compound & space group & method & remark & result \\
\hline
Ag5PaS5 & C2/m & DFT (r2SCAN) & - & cell volume V (22 atoms) 450.1 Å³ \\
potassium chloride & - & DFT (PBEsol) & - & cell volume V 243.8 Å³; number of formula units Z 4 \\
Mg$_{2}$Ni$_{2}$PdSc$_{5}$ & P4/mbm & DFT (r2SCAN) & - & cell volume V 393.2 Å³; number of atoms in the cell 20 \\
Hf2Zr2TiSe10 & Cm & rVV10 & - & cell volume V 757.8 Å³; number of formula units Z 2 \\
ordered Ga$_{0.2}$Al$_{0.8}$ & C2/m & DFT (PBEsol) & - & cell volume V (10 atoms) 164.8 Å³ \\
MgN$_{4}$Ti$_{2}$Zr & P4/mmm & DFT (r2SCAN) & - & cell volume V (Z = 1) 82.56 Å³; volume per atom 10.32 Å³ \\
rutile chromium dioxide & P4$_{2}$/mnm & DFT (PBEsol) & not the ground state & cell volume V 55.63 Å³; number of atoms in the cell 6 \\
P$_{11}$Rb & P2$_{1}$/m & r2SCAN+rVV10 & - & cell volume V 1133 Å³; number of formula units Z 4; volume per atom 23.60 Å³ \\